DFT results

Compound & Symmetry & System & Functional & Remark & Result \\
\hline
rock salt-structured CaO (110) covered by Cr (110) & - & - & r²SCAN+rVV10 with HSE06 band edges & - & electron barrier 1.51 eV \\
ScSe & P63/mmc & - & r2SCAN & - & field gradient Vzz (Sc) -0.93 ×10²¹ V/m²; field gradient's asymmetry (Sc) 0.00; quadrupole coupling size (Sc) 4.95 MHz; highest NQR line (Sc) 1.06 MHz \\
MnTi$_5$Se$_{10}$ & P$\bar{1}$, #2 & - & r2SCAN & - & log moment slope with log volume 1.02; hydrostatic bulk modulus 40.2 GPa \\
TlSb$_3$(N$_3$)$_{12}$ & P1, #1 & - & r²SCAN+rVV10 & - & density 3.32 g/cm³; cohesive energy 3.97 eV/atom \\
Y3Ni7Al2 & R-3m & - & r2SCAN & - & width of hyperbolic range 0.00 eV; mean interband ε2 from 800 to 2500 nm 46 \\
GdMn$_2$Si$_2$ & I4/mmm, #139 & (100)-oriented surface, t$_{film}$ = 5.8 Å & r2SCAN & - & density of states within about 0.2 eV of the Fermi level 0.605 states/eV per atom; spin polarisation near the Fermi level 20.91 %; largest spin moment on one atom 7.246 μB \\
SrAgGa2Sn & Imm2 & - & SevenNet-l3i5 (machine-learned potential) & - & lowest optical phonon at the zone centre (negative if imaginary) 34.80 cm⁻¹ \\
SrCa$_2$LaAg$_4$ & R$\bar{3}$m, #166 & - & r2SCAN & - & field gradient Vzz (Sr) -0.17 ×10²¹ V/m²; field gradient's asymmetry (Sr) 0.00; quadrupole coupling size (Sr) 1.28 MHz; highest NQR line (Sr) 0.213 MHz; field gradient Vzz (Ca) 0.03 ×10²¹ V/m²; field gradient Vzz (La) 1.31 ×10²¹ V/m² \\
Ruddlesden–Popper Sr3V2O7 & I4/mmm & - & HSE06 & - & density of states within about 0.4 eV of the Fermi level 0.236 states/eV per atom \\
CdHg$_3$O$_4$ & Pm, #6 & (010) in-plane biaxial strain of +2%, no out-of-plane cell relaxation & HSE06+D3(BJ) & - & calculated smallest direct gap 2.251 eV; energy relative to the unstrained cell 6.958 meV/atom; mean in-plane stress, positive in tension 3.395 GPa \\
CsBa$_2$SiO$_4$F & I4/mcm, #140 & - & DD-RSH-CAM with spin-orbit coupling & - & calculated band gap 7.91 eV \\
C$_{12}$H$_9$BrN$_2$O$_2$S & P$\bar{1}$, #2 & - & r²SCAN+rVV10 shifted to the HSE06 gap & - & onset of direct absorption at 1 per μm 3.53 eV; calculated onset above band gap 0.13 eV; onset of direct absorption at 10 per μm 3.63 eV; direct absorption at 589 nm 0.00 per μm; efficiency of an ideal solar cell 0.5 μm thick by direct absorption 1.1 % \\
Y4Au9Al13 & P-6m2 & - & r2SCAN & - & interband ε2 (3 eV) 16; interband ε2 (5 eV) 6.4 \\
Sc$_7$As$_3$S$_6$ & P$\bar{3}$1m, #162 & - & r²SCAN+rVV10 & - & density 3.64 g/cm³; cohesive energy 5.54 eV/atom; states at Fermi level 0.021 per eV per atom \\
Ta$_3$La electrode on a-SiO$_2$ & - & - & r²SCAN with HSE06 band edges & a learned potential made the glass; doubtful & hole barrier 6.02 eV \\
Ba$_6$Mn$_5$O$_{15}$ & R32, #155 & - & r²SCAN+U & without LO-TO splitting & highest zone-center phonon 673 cm⁻¹ \\
Yb$_3$SiO & Pnma, #62 & - & r2SCAN & - & electrons per atom (filled shells, Yb 5d) 1.5; band centre from the Fermi level (filled shells, Yb 5d) -3.51 eV; electrons per atom (filled shells, Yb 4f) 13.8; band centre from the Fermi level (filled shells, Yb 4f) -0.31 eV; electrons per atom (filled shells, Si 3p) 3.0; band centre from the Fermi level (filled shells, Si 3p) -2.30 eV \\
P21/m Pt6Si5(001) on I-42m Zr3GeO8(101) & - & - & r²SCAN+rVV10 with HSE06 band edges & this method failed a lab check: a barrier's change between two metals on one substrate & electron barrier 1.55 eV; hole barrier 4.17 eV \\
a-As$_{42}$Te$_{39}$Se$_{19}$ & - & - & r²SCAN+rVV10 & a learned potential made the glass & mean Born charge (As) 1.08 e; mean Born charge (Se) -1.38 e; mean Born charge (Te) -0.45 e \\
Tl$_2$Cu$_3$Br$_8$ & C2/m, #12 & - & HSE06 & - & sizes of the largest moments within atomic spheres (Cu) 0.57 μB; sizes of the largest moments within atomic spheres (Br) 0.11 μB \\
RhAsP & P2$_1$/c, #14 & - & r²SCAN+SOC & The undoped crystal's own electrons and holes change the coefficient by 10 μV/K or more up to 10¹⁸ per cm³ at 600 K and up to 10¹⁹ at 900 K, and the second set's often at heavier doping and lower temperature too. Those values hang on the gap, and on giving electrons and holes the same relaxation time. r2SCAN usually makes a gap too narrow. HSE06 gives these bands a gap of 0.87 eV & undoped Seebeck coefficient (300 K) 691 μV/K; undoped Seebeck coefficient (600 K) 339 μV/K; undoped Seebeck coefficient (900 K) 230 μV/K \\
CuCoP2O7 & P1 & - & r²SCAN+U shifted to the HSE06 gap & - & refractive index at 589 nm (at 45° from a) 1.70; refractive index at 589 nm (at 48° from a) 1.84; refractive index at 589 nm (at 36° from b) 1.88 \\
CaSn$_5$ & P6/mmm, #191 & - & r2SCAN & - & colour CIELAB (L*) 92; colour CIELAB (a*) 0.00; colour CIELAB (b*) 1; colour CIELAB (C*) 1 \\
Bi$_2$ScAlO$_6$ & R3, #146 & - & r2SCAN & - & lowest optical phonon at the zone centre (negative if imaginary) 75.52 cm⁻¹; mean electronic relative permittivity 5.497; long-wavelength refractive index (mean over directions) 2.345; birefringence (extraordinary less ordinary index) -0.063 \\
Zr$_4$Si$_3$Sb$_5$ & P$\bar{4}$m2, #115 & - & r2SCAN & - & unscreened plasma energy of free electrons 3.81 eV; least unscreened plasma energy over polarisations 1.81 eV; lowest plasmon 17.29 eV; sunlight absorbed by an opaque piece 49 %; daylight through a 10 nm film 17 %; width of hyperbolic range 0.00 eV \\
Zr3TiN5 & Cmcm & - & r2SCAN & - & density 6.23 g/cm³; energy above competing phases 21 meV/atom; cohesive energy 6.89 eV/atom; states at Fermi level 0.17 per eV per atom \\
RuRh2Pd & R-3m & - & r2SCAN & - & nearest neighbours (Ru–Rh) 2.64 Å; nearest neighbours (Pd–Pd) 2.70 Å \\
Sc$_3$CuAu$_2$In$_3$ & P$\bar{6}$2m, #189 & - & r2SCAN & - & wavelength (dip in reflectance) 440 nm; reflectance (dip in reflectance) 44 % \\
Cs$_2$SnCl$_2$Br$_2$ & I4/mmm, #139 & - & mBEEF & - & volume 41.1 Å³ per atom \\
NaCeMnS$_3$ & Pnma, #62 & - & r2SCAN & - & formation energy -1.74 eV per atom \\
tetragonal ZrO$_2$ (100)/cubic BeSe (110) heterostructure & - & - & r²SCAN+rVV10 with HSE06 band edges & - & valence offset (film less substrate) -3.13 eV; conduction offset (film less substrate) -0.769 eV \\
BaCaCu2Zn2 & P-3m1 & - & r2SCAN & - & unscreened plasma energy of free electrons 4.57 eV; least unscreened plasma energy over polarisations 2.32 eV; lowest plasmon 10.52 eV; plasmonic quality −ε1/ε2 at 633 nm 0.80; sunlight absorbed by an opaque piece 31 %; daylight through a 10 nm film 34 % \\